DFT results

ScGaCO (space group R-3m)
functional: SevenNet-l3i5+D3(BJ) (machine-learned potential)
enthalpy of formation: -1.45 eV/atom

hexagonal GaTe (space group P6_3/mmc, hexagonal), As_Te, optimal growth conditions for forming the defect
functional: r2SCAN+rVV10 with HSE06 band edges
defect formation enthalpy with the Fermi energy at midgap: 0.42 eV

corundum (Al2O3), H_i
functional: r²SCAN
charge-state transition level (+/−) referenced to the VBM: 4.64 eV

SrSnO3(010)/BiOBr(001)
functional: r2SCAN+rVV10 with HSE06 band edges
ΔEv (SrSnO3 relative to BiOBr): 1.54 eV
ΔEc (SrSnO3 relative to BiOBr): 2.32 eV

InAlGa2TeSe3 (space group Cm, monoclinic), (100) biaxial strain, ε∥ = +1.6%, ε⊥ = 0
functional: B1WC
calculated VBM–CBM gap: 1.22 eV

Cs2NaCo(CN)6 (space group P2_1/c, monoclinic)
functional: HSE
electronic dielectric constant: 2.40
optical refractive index: 1.55
double refraction: 0.007
sub-gap reflectivity R: 0.047
αe: 23.5 Å³ per formula unit

Dy5Mg24 (space group I-43m, cubic)
functional: r²SCAN
avg. Bader vol. (Dy): 25.6 Å³
avg. Bader vol. (Mg): 20.9 Å³

CsBH4, thin (001)-oriented layer, approximately 14 Å thick, indexed in the ordered unit cell, with Cl on the outermost H sites
functional: BLYP
VBM depth below vacuum: 3.90 eV

Sc2Ir5Ge (space group Pbam, orthorhombic)
functional: a learned potential, on a structure that the potential relaxed and DFT didn't
volume of the MLFF-optimized structure without DFT optimization: 14.84 Å³ per atom
formation energy from a machine-learning potential on its own relaxed structure without DFT relaxation: -0.735 eV/atom
ML-potential decomposition energy (negative if stable, structure relaxed by the potential and not by DFT): 7 meV atom⁻¹

ZrTiGe (space group P-62m, hexagonal)
functional: GGA-PBEsol
minimum optical phonon frequency ω_min at the Γ point (imaginary modes negative): 137.5 1/cm
phonon-induced electrical resistivity parallel to the basal plane at 300 K: 82.51 micro-ohm cm
phonon-limited electrical resistivity ρc at 300 K: 17.51 micro-ohm cm
electron-phonon coupling parameter: 0.192
electron MFP at 300 K: 6.724 nm

CaZrAs2 (space group R3m, rhombohedral)
functional: r²SCAN
enthalpy of formation: -1.32 eV/atom

Ba2Cd(OH)6 (space group P2_1/c, monoclinic)
functional: r2SCAN + spin-orbit coupling
valence-band spin splitting: 0.00 meV
coefficient α of the SOC-induced valence-band spin splitting: 0.00 eV Å
conduction-electron spin splitting: 0.00 meV
spin-splitting coefficient α for conduction electrons: 0.00 eV Å

CoPO4 (space group Pnma, orthorhombic), 600 K
functional: r2SCAN+U
force from third-order IFCs as % of that from second-order IFCs at classical thermal displacements: 19
four-phonon percentage of the total scattering rate of heat-carrying phonons: 10
percentage contribution of tunneling to thermal conductivity: 15

BaRhSn4 (space group Cmcm, orthorhombic)
functional: r²SCAN
σ_abs/V for a small spherical nanoparticle in water at λ = 400–700 nm: 17 μm²/μm³
σ_abs/V for a small spherical nanoparticle in water at λ = 700–1350 nm: 4.4 μm²/μm³

Li4Ag2BiSb (space group P-4m2, tetragonal)
functional: r2SCAN+rVV10
magnetic moment per atom: 0.00 μ_B/atom

Ta4Pd (space group Fmmm, orthorhombic)
functional: PET-OMAD-S (machine-learned potential)
enthalpy of formation: -0.11 eV/atom

Pd3AlH (space group P4/mbm, tetragonal)
functional: r²SCAN
volume per atom: 12.2 Å³ per atom

Mg3Ag2Ga4 (space group C2/m, monoclinic)
functional: r²SCAN
R(450 nm): 72 %
R(550 nm): 69 %
R(633 nm): 66 %
R(650 nm): 66 %

WCoGe (space group P31m, trigonal), Sn_Ge (9-fold site), substituted fraction x = 1/9
functional: optB88-vdW
average DOS within approximately ±0.4 eV of the Fermi level: 1.033 states/eV per atom
degree of spin polarisation around EF: -12.48 %
M_tot per cell: 8.221 μ_B
maximum spin magnetic moment on a single atom: 0.681 μ_B

amorphous La18.18Si18.18O63.64, K_i, site-averaged, EF at the VBM, referenced to bcc K
functional: r²SCAN
remark: the same calculation in HSE06 failed its lab check; a learned potential made the glass
defect formation energy (q = +1): -3.48 eV
defect formation energy (q = 0): 0.62 eV

TlPdInCl6 (space group P312, trigonal)
functional: r2SCAN+rVV10
ΔE to next VB (same spin): 0.07 eV

Fm-3m Al(110) on P21 HfZrO4(001) [ferroelectric hafnia (100)], fit 4
functional: r2SCAN+rVV10
minimum interfacial distance: 1.80 Å
potential step due to the interface dipole: 0.616 eV

Sr2Eu2Bi2O (space group I4/mmm, tetragonal)
functional: r2SCAN+rVV10
enthalpy of formation: -1.75 eV/atom

K3NdDy2Se6 (space group C2/m)
functional: r2SCAN+rVV10 shifted to the HSE06 gap
remark: 4f levels left out
threshold energy for direct absorption of 1 per micrometer: 3.39 eV
calculated absorption onset relative to the band gap: 0.72 eV
threshold energy for direct absorption of 10 per micrometer: 3.52 eV
direct optical absorption coefficient α at λ = 589 nm: 0.00 per μm
ideal solar cell efficiency η (thickness L = 0.5 μm, direct absorption): 1.4 %

PrNi2Ge2 (space group I4/mmm, tetragonal)
functional: r²SCAN
interband ε2 averaged over 800–2500 nm: 20

Sr3Sc2O6 (space group I4/mmm), (001) surface, ending in O over Sr
functional: r²SCAN
surface energy γ: 0.88 J/m^2

Mg2PdO4 (space group Cmmm, orthorhombic), S_O (4-fold site), x_S = 12.5%
functional: PBEsol+DMFT
maximum long-time d-shell magnetic moment in the paramagnetic phase: 0.036 μ_B
largest instantaneous d-shell magnetic moment: 1.096 μ_B

AgCuAl2Se4 (space group I-42m), electrons
functional: r2SCAN + spin-orbit coupling
thermoelectric power at 600 K and a carrier density of 1e+18 cm⁻³: -354 uV/K
thermoelectric power at 600 K and a carrier density of 1e+19 cm⁻³: -171 uV/K
thermoelectric power at 600 K and a carrier density of 1e+20 cm⁻³: -55 uV/K

AuSbS2 (space group C2/c, monoclinic)
functional: r2SCAN+rVV10 shifted to the HSE06 gap
calculated absorption onset relative to the band gap: 0.63 eV
threshold energy for direct absorption of 10 per micrometer: 2.88 eV
direct optical absorption coefficient α at λ = 589 nm: 0.40 per μm
ideal solar cell efficiency η (thickness L = 0.5 μm, direct absorption): 14.6 %

V12O29 (space group Pm, monoclinic)
functional: r2SCAN+U
remark: the magnetic order is undecided
largest atom-resolved magnetic moment: 0.98 μ_B
net magnetization: 0.04 T
absolute value of the spin polarization at EF: 99 %
energy of the lowest non-ferromagnetic order relative to the ferromagnetic state: 0.0 meV per magnetic atom

Au2GaAlSe4 (space group I-42m, tetragonal)
functional: optPBE-vdW
minimum optical phonon frequency ω_min at the Γ point (imaginary modes negative): -39.41 1/cm

Ca5ZnO6 (space group C2/m), holes
functional: HSE06 + spin-orbit coupling
thermoelectric power at 300 K and a carrier density of 1e+18 cm⁻³: 776 uV/K
thermoelectric power at 300 K and a carrier density of 1e+19 cm⁻³: 578 uV/K
thermoelectric power at 300 K and a carrier density of 1e+20 cm⁻³: 383 uV/K
thermoelectric power at 300 K and a carrier density of 1e+21 cm⁻³: 207 uV/K